{"compound": "cubic spinel zinc indium sulfide", "system": "S antisite on the Zn site (SZn)", "method": "HSE06", "(4+/3+) level relative to the valence band maximum [eV]": 0.01, "(4+/3+) level's depth below the conduction band minimum [eV]": 2.35, "(3+/2+) level relative to the valence band maximum [eV]": 0.24, "(3+/2+) level's depth below the conduction band minimum [eV]": 2.12, "(2+/+) level relative to the valence band maximum [eV]": 0.57, "(2+/+) level's depth below the conduction band minimum [eV]": 1.79}
{"compound": "Sn33.33O66.67 glass", "system": "O vacancy (VO), mean across sites", "method": "r2SCAN", "remark": "the same calculation in HSE06 failed its lab check; a learned potential made the glass", "(2+/0) level relative to the valence band maximum [eV]": 1.61}
{"compound": "Ga4GeSb2Te", "space_group": "I-42m", "system": "Te vacancy (VTe)", "method": "DD-RSH-CAM", "remark": "further charges may be stable", "(2+/0) level relative to the valence band maximum [eV]": 0.28, "(2+/0) level's depth below the conduction band minimum [eV]": 0.65, "(0/2-) level relative to the valence band maximum [eV]": 0.86, "(0/2-) level's depth below the conduction band minimum [eV]": 0.07}
{"compound": "HfZrO4 (HZO)", "space_group": "P-1", "system": "Gd incorporated on the Zr sublattice (GdZr)", "method": "HSE06", "remark": "4f levels left out", "(+/-) level relative to the valence band maximum [eV]": 0.85, "(+/-) level's depth below the conduction band minimum [eV]": 4.58}
{"compound": "β-silicon nitride", "space_group": "P63/m", "system": "P-vacancy pair (PSi–VSi)", "method": "HSE06", "remark": "P_Si–v_Si(-5) may not be converged; P_Si–v_Si can rearrange into a lower defect", "(3-/5-) level relative to the valence band maximum [eV]": 5.70, "(3-/5-) level's depth below the conduction band minimum [eV]": 0.08}
{"compound": "BaZn(CO3)F2", "space_group": "P63/m", "system": "Al on Zn's site", "method": "HSE06", "(+/0) level relative to the valence band maximum [eV]": 6.25, "(+/0) level's depth below the conduction band minimum [eV]": 0.89, "(0/-) level relative to the valence band maximum [eV]": 6.25, "(0/-) level's depth below the conduction band minimum [eV]": 0.89}
{"compound": "wurtzstannite Cu₂ZnSnS₄", "system": "Er incorporated on the Cu sublattice", "method": "HSE06", "remark": "further charges may be stable; 4f levels left out", "(2+/0) level relative to the valence band maximum [eV]": 0.63, "(2+/0) level's depth below the conduction band minimum [eV]": 0.59}
{"compound": "Ca5O6Zn", "space_group": "C2/m", "system": "La incorporated on the Ca sublattice (LaCa), site multiplicity 4, Wyckoff letter h, frac. coords 0 0.17 0.5", "method": "DD-RSH-CAM", "(+/-) level relative to the valence band maximum [eV]": 5.94, "(+/-) level's depth below the conduction band minimum [eV]": 0.62}
{"compound": "AgAlMg2Te4", "space_group": "I-42m", "system": "Be incorporated on the Al sublattice (BeAl)", "method": "HSE06", "(0/-) level relative to the valence band maximum [eV]": 0.26, "(0/-) level's depth below the conduction band minimum [eV]": 2.41}
{"compound": "BiSb7Te12", "space_group": "C2/m", "system": "H at an interstitial site (H_i)", "method": "r2SCAN+rVV10 with HSE06 band edges", "(+/-) level relative to the valence band maximum [eV]": 0.34, "(+/-) level's depth below the conduction band minimum [eV]": 0.14}
{"compound": "SrSbS2F", "space_group": "P-1", "system": "N on S's site, site 2i at 0.16 0.38 0.38", "method": "DD-RSH-CAM", "(+/0) level relative to the valence band maximum [eV]": 1.44, "(+/0) level's depth below the conduction band minimum [eV]": 1.01, "(0/-) level relative to the valence band maximum [eV]": 1.69, "(0/-) level's depth below the conduction band minimum [eV]": 0.76}
{"compound": "amorphous La2O3", "system": "interstitial O, mean over sites", "method": "HSE06", "remark": "this method failed its lab check; a learned potential made the glass", "(+/0) level relative to the valence band maximum [eV]": 0.90, "(+/0) level's depth below the conduction band minimum [eV]": 3.83, "(0/-) level relative to the valence band maximum [eV]": 2.03, "(0/-) level's depth below the conduction band minimum [eV]": 2.70, "(-/2-) level relative to the valence band maximum [eV]": 1.13, "(-/2-) level's depth below the conduction band minimum [eV]": 3.60}
{"compound": "C", "space_group": "Fd-3m", "system": "Al on C's site next to As on C's site", "method": "r2SCAN", "remark": "at or just beyond a band edge in HSE06", "(0/2-) level relative to the valence band maximum [eV]": 4.73}
{"compound": "La2O4", "space_group": "C2/m", "system": "C incorporated on the O sublattice (CO), 4i position, fractional coordinates 0.43, 0, 0.57", "method": "DD-RSH-CAM", "(-/2-) level relative to the valence band maximum [eV]": 5.37, "(-/2-) level's depth below the conduction band minimum [eV]": 1.29}
{"compound": "AlGaSe5Sr2", "space_group": "Cmc21", "system": "Pr incorporated on the Sr sublattice (PrSr), 4a position with (x, y, z) = (0, 0.12, 0.38)", "method": "r2SCAN+rVV10 with HSE06 band edges", "remark": "4f levels left out", "(+/0) level relative to the valence band maximum [eV]": 2.24, "(+/0) level's depth below the conduction band minimum [eV]": 0.03}
{"compound": "Bi2O6PdZr", "space_group": "C2", "system": "native O interstitial (O_i)", "method": "HSE06", "remark": "further charges may be stable", "(0/-) level relative to the valence band maximum [eV]": 0.50, "(0/-) level's depth below the conduction band minimum [eV]": 2.12, "(-/2-) level relative to the valence band maximum [eV]": 0.80, "(-/2-) level's depth below the conduction band minimum [eV]": 1.82}
{"compound": "CdHgO2", "space_group": "C2/m", "system": "native Hg interstitial (Hg_i)", "method": "r2SCAN with HSE06 band edges", "remark": "further charges may be stable; The perfect crystal gains by a distortion that a defect or a carrier set off in another calculation, so it is probably unstable at 0 K, and these numbers are for the undistorted form", "(2+/+) level relative to the valence band maximum [eV]": 1.19, "(2+/+) level's depth below the conduction band minimum [eV]": 0.75, "(+/0) level relative to the valence band maximum [eV]": 1.24, "(+/0) level's depth below the conduction band minimum [eV]": 0.70}
{"compound": "rhombohedral bismuth telluride", "system": "F incorporated on the Te sublattice (FTe), 3a position with (x, y, z) = (0, 0, 0)", "method": "HSE06", "remark": "further charges may be stable", "(+/-) level relative to the valence band maximum [eV]": 0.76, "(+/-) level's depth below the conduction band minimum [eV]": 0.10}
{"compound": "Ge4S3Se", "space_group": "P-1", "system": "Fe incorporated on the Ge sublattice (FeGe), 2i position, fractional coordinates 0.38, 0.25, 0.88", "method": "HSE06", "remark": "further charges may be stable", "(0/2-) level relative to the valence band maximum [eV]": 1.40, "(0/2-) level's depth below the conduction band minimum [eV]": 0.24}
{"compound": "Al2Mo3O12", "space_group": "Pbcn", "system": "Si on Al's site", "method": "HSE06", "remark": "further charges may be stable", "(+/0) level relative to the valence band maximum [eV]": 4.58, "(+/0) level's depth below the conduction band minimum [eV]": 0.70}
{"compound": "Al2MoO6", "space_group": "P42/mnm", "system": "Si incorporated on the Al sublattice (SiAl)", "method": "r2SCAN with HSE06 band edges", "remark": "further charges may be stable", "(+/0) level relative to the valence band maximum [eV]": 1.51, "(+/0) level's depth below the conduction band minimum [eV]": 0.70}
{"compound": "Sr3CaHf4O12", "space_group": "Pm", "system": "Li on Ca's site", "method": "DD-RSH-CAM", "(+/0) level relative to the valence band maximum [eV]": 1.64, "(+/0) level's depth below the conduction band minimum [eV]": 5.66, "(0/-) level relative to the valence band maximum [eV]": 1.91, "(0/-) level's depth below the conduction band minimum [eV]": 5.39}
{"compound": "chalcopyrite ZnSiP2", "space_group": "I-42d", "system": "Al on Si's site", "method": "r2SCAN with HSE06 band edges", "(0/-) level relative to the valence band maximum [eV]": 0.04, "(0/-) level's depth below the conduction band minimum [eV]": 1.94}
{"compound": "MgMoO4·H2O", "space_group": "P-1", "system": "N on O's site, site 2i at 0.41 0.03 0.22", "method": "HSE06", "(+/-) level relative to the valence band maximum [eV]": 3.01, "(+/-) level's depth below the conduction band minimum [eV]": 2.69}
{"compound": "AlSe5Sr2Tb", "space_group": "Cmc21", "system": "Sr vacancy (VSr), 4a position with (x, y, z) = (0, 0.12, 0)", "method": "DD-RSH-CAM", "remark": "further charges may be stable; 4f levels left out", "(2+/0) level relative to the valence band maximum [eV]": 0.79, "(2+/0) level's depth below the conduction band minimum [eV]": 2.10, "(0/2-) level relative to the valence band maximum [eV]": 0.86, "(0/2-) level's depth below the conduction band minimum [eV]": 2.03}
{"compound": "SnB4O7 (tin tetraborate)", "space_group": "Pmn21", "system": "B vacancy (VB), on the 4b lattice site at 0.25, 0.82, 0.91", "method": "HSE06", "(+/0) level relative to the valence band maximum [eV]": 0.23, "(+/0) level's depth below the conduction band minimum [eV]": 4.57, "(0/-) level relative to the valence band maximum [eV]": 0.57, "(0/-) level's depth below the conduction band minimum [eV]": 4.22, "(-/2-) level relative to the valence band maximum [eV]": 0.88, "(-/2-) level's depth below the conduction band minimum [eV]": 3.92}
{"compound": "LaCuOS (lanthanum copper oxysulfide)", "space_group": "P4/nmm", "system": "Cu vacancy (VCu)", "method": "r2SCAN with HSE06 band edges", "(0/-) level relative to the valence band maximum [eV]": 0.04, "(0/-) level's depth below the conduction band minimum [eV]": 2.85}
{"compound": "As4BeMgSn2", "space_group": "I-4", "system": "Al incorporated on the Mg sublattice (AlMg)", "method": "r2SCAN+rVV10 with HSE06 band edges", "(+/0) level relative to the valence band maximum [eV]": 1.26, "(+/0) level's depth below the conduction band minimum [eV]": 0.01}
{"compound": "α-AlF3", "space_group": "R-3c", "system": "S on F's site", "method": "HSE06", "remark": "further charges may be stable", "(+/0) level relative to the valence band maximum [eV]": 3.89, "(+/0) level's depth below the conduction band minimum [eV]": 6.63}
{"compound": "Cu2MgO4", "space_group": "I41/a", "system": "Cu vacancy (VCu)", "method": "HSE06", "(2+/+) level relative to the valence band maximum [eV]": 1.03, "(2+/+) level's depth below the conduction band minimum [eV]": 1.09, "(+/0) level relative to the valence band maximum [eV]": 1.32, "(+/0) level's depth below the conduction band minimum [eV]": 0.80}
{"compound": "BeSeO3·H2O", "space_group": "P212121", "system": "native O interstitial (O_i)", "method": "r2SCAN with HSE06 band edges", "remark": "further charges may be stable", "(0/2-) level relative to the valence band maximum [eV]": 4.03, "(0/2-) level's depth below the conduction band minimum [eV]": 2.55}
{"compound": "Sc2S3 (scandium(III) sulfide)", "space_group": "C2/m", "system": "native S interstitial (S_i)", "method": "DD-RSH-CAM", "remark": "further charges may be stable", "(2+/0) level relative to the valence band maximum [eV]": 0.44, "(2+/0) level's depth below the conduction band minimum [eV]": 1.85}